When CsHf2Ti4GaSi9Te2 (Imm2) is calculated with r2SCAN+rVV10, the conventional cell volume (Z = 2) is 679.4 Å³.

When Hf$_{2}$PtSe$_{4}$S$_{2}$ (Cm, no. 8) is calculated with r2SCAN+D3(BJ), the volume of the unit cell is 415.0 Å³ and the number of formula units Z is 2.

We ran SevenNet-0 (machine-learned potential) on PtPdAg$_{4}$ (Pmmm, no. 47) and found that its unit-cell volume (6 atoms) is 102.4 Å³.

When AgCuPdO$_{2}$ (P2, no. 3) is calculated with r²SCAN, the unit cell volume is 1018 Å³ and the number of formula units Z is 16.

We ran r²SCAN on RhPd$_{5}$Au$_{6}$ (Immm, no. 71) and found that its volume of the unit cell is 386.2 Å³, its number of formula units Z is 2 and its volume per atom is 16.09 Å³.

When Ca$_{3}$Cu$_{4}$ (Cmcm, no. 63) is calculated with r²SCAN, the unit cell volume (Z = 4) is 585.5 Å³ and the volume per atom is 20.91 Å³.

When 2H-WTe$_{2}$ is calculated with rev-vdW-DF2, the unit cell volume (6 atoms) is 154.1 Å³.

When ZnIn$_{4}$As$_{4}$Se (R3m, no. 160) is calculated with PET-MAD-S 1.6 (machine-learned potential), the cell volume V (hexagonal axes, 30 atoms) is 822.5 Å³.

When Ta$_{2}$Pt$_{3}$Se$_{4}$S$_{4}$ (Pbam, no. 55) is calculated with r2SCAN+rVV10, the unit-cell volume is 540.8 Å³ and the number of atoms in the cell is 26.

When Mg$_{3}$CdO$_{4}$ (Pmmm, no. 47) is calculated with PBEsol, the volume of the unit cell is 83.45 Å³ and the number of formula units Z is 1.

When Ag$_{2}$CdI$_{4}$ (P$\bar{4}$2m, no. 111) is calculated with PET-OMat-S (machine-learned potential), the cell volume is 280.5 Å³ and the number of atoms in the cell is 7.

When UPtSn (P$\bar{6}$2m, no. 189) is calculated with PBEsol, the cell volume V is 191.3 Å³ and the number of atoms in the cell is 9.